Compound & Space group & Theory & Remark & Result \\
\hline
ZrRhP & Pnma & HSE06 with spin–orbit coupling & - & undoped Seebeck coefficient (c, 300 K) 4 μV/K; undoped Seebeck coefficient (c, 600 K) -15 μV/K; undoped Seebeck coefficient (c, 900 K) -31 μV/K \\
silver(III) oxide & Fdd2, No. 43 & r2SCAN with spin–orbit coupling & The undoped crystal's own electrons and holes change the coefficient by 10 μV/K or more up to 10¹⁹ per cm³ at 600 K and up to 10²⁰ at 900 K, and the second set's often at heavier doping and lower temperature too. Those values, of which some even have their sign reversed, hang on the gap, and on giving electrons and holes the same relaxation time. r2SCAN usually makes a gap too narrow. HSE06 gives these bands a gap of 1.71 eV & undoped Seebeck coefficient (a, 600 K) -499 μV/K; undoped Seebeck coefficient (a, 900 K) -379 μV/K; undoped Seebeck coefficient (b, 600 K) -366 μV/K; undoped Seebeck coefficient (b, 900 K) -278 μV/K; undoped Seebeck coefficient (c, 600 K) -524 μV/K; undoped Seebeck coefficient (c, 900 K) -378 μV/K \\